We ran r2SCAN on Sr2NiGa2 [C2/m] and found that its N_4d(EF) of Sr in states/(eV·Sr atom) is 0.47, its N_3d(EF) of Ni in states/(eV·Ni atom) is 0.58, its N_4s(EF) of Ga in states/(eV·Ga atom) is 0.034 and its N_4p(EF) of Ga in states/(eV·Ga atom) is 0.73.